Computed values

formula  symmetry  functional  conventional cell volume (26 atoms) [Å³]
Na₂B₄O₇  C2  r²SCAN  283.7